r2SCAN+rVV10 predicts that La2MnInSe5 in Cmc21 has a maximum integrated spin magnetization within an atomic sphere of 4.12 Bohr magnetons and an energy of the lowest competing magnetic order relative to the lowest altermagnetic order of -1.2 meV per magnetic atom.

r2SCAN+U+rVV10 gives Mn2Cs2Cl7 in Cmmm, orthorhombic a maximum integrated spin magnetization within an atomic sphere of 4.05 Bohr magnetons.

r2SCAN predicts that Ru2MgBa3O9 in P6_3/mmc, hexagonal has a maximum integrated spin magnetization within an atomic sphere of 1.40 Bohr magnetons and an energy of the lowest competing magnetic order relative to the lowest altermagnetic order of -27 meV per magnetic atom.

r2SCAN+U gives CoMgBiO5 in P2_1/c, monoclinic a maximum integrated spin magnetization within an atomic sphere of 2.88 Bohr magnetons, an average spin splitting in the highest 1 eV of occupied states of 0.020 eV, an avg. spin splitting (CBM to CBM + 1 eV) of 0.026 eV and an energy of the lowest competing magnetic order relative to the lowest altermagnetic order of 0.4 meV per magnetic atom.

r2SCAN+U predicts that V4Rb2O9 in P4_2/m, tetragonal has a maximum integrated spin magnetization within an atomic sphere of 0.68 Bohr magnetons and an energy of the lowest competing magnetic order relative to the lowest altermagnetic order of -2.2 meV per magnetic atom.

r2SCAN predicts that SnCoY in C2/m, monoclinic has a maximum integrated spin magnetization within an atomic sphere of 0.66 Bohr magnetons.

r2SCAN+rVV10 gives C12H12Br2MnN4O2 in C2/c, monoclinic a maximum integrated spin magnetization within an atomic sphere of 4.23 Bohr magnetons.

r2SCAN+U gives CaFe4(PO4)4 in P-1 a maximum integrated spin magnetization within an atomic sphere of 3.89 Bohr magnetons.

r2SCAN predicts that UVB4 in Pbam has a maximum integrated spin magnetization within an atomic sphere of 1.45 Bohr magnetons and an energy of the lowest competing magnetic order relative to the lowest altermagnetic order of -111 meV per magnetic atom.

r2SCAN gives IrLu6O12 in R-3, rhombohedral a maximum integrated spin magnetization within an atomic sphere of 1.20 Bohr magnetons.

r2SCAN gives Mn2Ir in Pnma a maximum integrated spin magnetization within an atomic sphere of 3.68 Bohr magnetons and an energy of the lowest competing magnetic order relative to the lowest altermagnetic order of -72 meV per magnetic atom.

r2SCAN gives Al5RuFe4 in P4/mmm, tetragonal a maximum integrated spin magnetization within an atomic sphere of 2.24 Bohr magnetons.

r2SCAN gives Ag2O2F3 in P-1, triclinic a maximum integrated spin magnetization within an atomic sphere of 0.47 Bohr magnetons.

r2SCAN predicts that Mn2MoWP4 in P-6m2, hexagonal has a maximum integrated spin magnetization within an atomic sphere of 2.70 Bohr magnetons, an average spin splitting in the highest 1 eV of occupied states of 0.042 eV, an avg. spin splitting (CBM to CBM + 1 eV) of 0.038 eV, a maximum spin polarisation of the current of 0.0 % and an energy of the lowest competing magnetic order relative to the lowest altermagnetic order of 15 meV per magnetic atom.

r2SCAN predicts that MnCr4 in I4/m, tetragonal has a maximum integrated spin magnetization within an atomic sphere of 3.49 Bohr magnetons.

r2SCAN+U gives CoCaF4 in I4/mcm, tetragonal a maximum integrated spin magnetization within an atomic sphere of 2.63 Bohr magnetons, an average spin splitting in the highest 1 eV of occupied states of 0.043 eV, an avg. spin splitting (CBM to CBM + 1 eV) of 0.023 eV and an energy of the lowest competing magnetic order relative to the lowest altermagnetic order of -0.1 meV per magnetic atom.

r2SCAN+rVV10 gives TaFr2At6 in I4/mmm, tetragonal a maximum integrated spin magnetization within an atomic sphere of 0.72 Bohr magnetons.

r2SCAN gives RuBa3O6 in P2_1/c, monoclinic a maximum integrated spin magnetization within an atomic sphere of 1.05 Bohr magnetons and an energy of the lowest competing magnetic order relative to the lowest altermagnetic order of -20 meV per magnetic atom.

r2SCAN+U gives SrCoAsO5H in P2_12_12_1, orthorhombic a maximum integrated spin magnetization within an atomic sphere of 2.55 Bohr magnetons, an average spin splitting in the highest 1 eV of occupied states of 0.007 eV, an avg. spin splitting (CBM to CBM + 1 eV) of 0.025 eV and an energy of the lowest competing magnetic order relative to the lowest altermagnetic order of 0.1 meV per magnetic atom.

r2SCAN predicts that Cs3CrH6 in Fm-3m has a maximum integrated spin magnetization within an atomic sphere of 2.17 Bohr magnetons.

r2SCAN+U gives Mo2YCaO8 in I-4, tetragonal a maximum integrated spin magnetization within an atomic sphere of 0.46 Bohr magnetons.

r2SCAN predicts that RhV2S4 in C2/m has a maximum integrated spin magnetization within an atomic sphere of 1.56 Bohr magnetons.

r2SCAN gives Sr2GaRuO6 in Fm-3m a maximum integrated spin magnetization within an atomic sphere of 1.52 Bohr magnetons.

r2SCAN+U gives BaYCuCoO5 in P4mm a maximum integrated spin magnetization within an atomic sphere of 2.72 Bohr magnetons.

r2SCAN gives FeMoB in Cmcm, orthorhombic a maximum integrated spin magnetization within an atomic sphere of 2.65 Bohr magnetons.

r2SCAN+U+rVV10 gives RbMnAcBr6 in P-31c a maximum integrated spin magnetization within an atomic sphere of 4.58 Bohr magnetons.

r2SCAN+U gives ZnCoO5P in P-1, triclinic a maximum integrated spin magnetization within an atomic sphere of 2.92 Bohr magnetons.

r2SCAN gives Zr6CrAl2 in P-62m a maximum integrated spin magnetization within an atomic sphere of 2.73 Bohr magnetons.

r2SCAN predicts that AgZnSe2O8 in C2/m, monoclinic has a maximum integrated spin magnetization within an atomic sphere of 0.47 Bohr magnetons.

r2SCAN gives Zn4V3 in P6_3/m, hexagonal a maximum integrated spin magnetization within an atomic sphere of 1.67 Bohr magnetons.

r2SCAN+U gives NiMgPbO4 in Imma, orthorhombic a maximum integrated spin magnetization within an atomic sphere of 1.70 Bohr magnetons and an energy of the lowest competing magnetic order relative to the lowest altermagnetic order of -8.5 meV per magnetic atom.

r2SCAN gives In3Zn2Ba8 in P2/m, monoclinic a maximum integrated spin magnetization within an atomic sphere of 0.06 Bohr magnetons.